Simulation summary

Q: What does r2SCAN + spin-orbit coupling give for La2ZnCrO6 (P-1)?
A: The magnetic anisotropy constant is 0.024 MJ/m³ and the magnetic anisotropy energy is 0.018 meV per magnetic atom.